Computed values

compound & theory & γ$_{int}$ [J/m²] \\
\hline
YIr on ZnS(001) & r²SCAN & -0.84 \\
TiRh$_3$ deposited on ZnO(10$\bar{1}$0) & r²SCAN & -0.33 \\